Computed values

## Hf3Pd4Si4 in Immm
MACE-MPA-0 (machine-learned potential) results
volume of the conventional unit cell (Z = 2): 352.2 Å³

## Ba2BN2F in R-3m
PBEsol results
volume of the conventional unit cell (hexagonal axes, Z = 3): 364.9 Å³

## HfZrO4 in R-3m
PBEsol results
volume of the conventional unit cell (hexagonal axes): 192.4 Å³
number of atoms in the cell: 18

## wurtzite AlAs in P63mc
LDA results
volume of the conventional unit cell: 89.50 Å³
number of atoms in the cell: 4

## SnSi2 in P-3m1
revPBE results
volume of the conventional unit cell: 153.4 Å³
number of atoms in the cell: 6
volume per atom: 25.57 Å³

## NbCu2 in Fd-3m
HSE06 results
volume of the conventional unit cell: 334.6 Å³
number of formula units Z: 8

## NiAg8 in I4/mmm
PBEsol results
volume of the conventional unit cell: 286.9 Å³
number of atoms in the cell: 18
volume per atom: 15.94 Å³

## TlCu3Co4O12 in Im-3
r2SCAN+U results
volume of the conventional unit cell: 358.4 Å³
number of atoms in the cell: 40

## Ge2V2Te5 in P-3m1
rVV10 results
volume of the conventional unit cell: 244.8 Å³
number of formula units Z: 1

## ZrTi3Mn2 in P4/mmm
r2SCAN results
volume of the conventional unit cell: 93.66 Å³
number of formula units Z: 1
volume per atom: 15.61 Å³

## LuAuO2 in R-3m
PBEsol results
volume of the conventional unit cell (hexagonal axes, 12 atoms): 185.4 Å³
volume per atom: 15.45 Å³

## Th2FeN3 in Immm
r2SCAN results
volume of the conventional unit cell (Z = 2): 168.7 Å³
volume per atom: 14.06 Å³

## BaAuSn3 in I4mm
r2SCAN results
volume of the conventional unit cell (Z = 2): 286.0 Å³
volume per atom: 28.60 Å³

## La2Cu2Tl in P4/mbm
PBE results
volume of the conventional unit cell: 249.1 Å³
number of formula units Z: 2

## GdFeO3-type YTiO3
LDA results
volume of the conventional unit cell (Z = 4): 218.6 Å³

## HfTa3Pd2Sb6 in Fmm2
PBEsol results
volume of the conventional unit cell (Z = 4): 973.3 Å³

## Hf4CoAg in F-43m
r2SCAN results
volume of the conventional unit cell: 1845 Å³
number of formula units Z: 16

## K3LiAu8 in R3m
r2SCAN results
volume of the conventional unit cell (hexagonal axes, 36 atoms): 777.6 Å³

## TaVWC2 in R3m
SCAN results
volume of the conventional unit cell (hexagonal axes, Z = 3): 169.4 Å³

## Hf2Ti2C in P-3m1
r2SCAN results
volume of the conventional unit cell (Z = 1): 85.31 Å³
volume per atom: 17.06 Å³

## rock-salt ZrN
LAK results
volume of the conventional unit cell: 99.17 Å³
number of formula units Z: 4

## Pd3Al in I4/mcm
WC results
volume of the conventional unit cell: 231.5 Å³
number of atoms in the cell: 16

## Pd2Ga in Pnma
AM05 results
volume of the conventional unit cell (12 atoms): 171.1 Å³
volume per atom: 14.26 Å³

## LuAuSi in P-6m2
r2SCAN results
volume of the conventional unit cell (6 atoms): 114.8 Å³